Calculated properties

Q: What does PET-MAD-S 1.6 (machine-learned potential) give for Hf4PdGa (space group I422)?
A: The cell volume is 236.1 Å³, the number of formula units Z is 2 and the volume per atom is 19.68 Å³.